1. chalcopyrite CuInSe2 (I-42d): the relaxation of a second structure type (r²SCAN) ΔEg (DFT) for the transition to the α-NaFeO2-type phase 0.00 eV, volumetric change ΔV/V on adopting the α-NaFeO2 structure type -17.6 %